Simulation summary

According to DFT-r2SCAN, IrCaGe$_2$ (space group Cmcm) has a states at the Fermi level per eV per atom of its element (Ca 3d) of 0.30, a states at the Fermi level per eV per atom of its element (Ir 5d) of 0.44, a states at the Fermi level per eV per atom of its element (Ge 4s) of 0.049 and a states at the Fermi level per eV per atom of its element (Ge 4p) of 0.35.
At the DFT-r2SCAN level, AgPd$_6$Ta (space group P4/mmm) shows a states at the Fermi level per eV per atom of its element (Ta 5d) of 0.56, a states at the Fermi level per eV per atom of its element (Pd 4d) of 0.52 and a states at the Fermi level per eV per atom of its element (Ag 4d) of 0.14.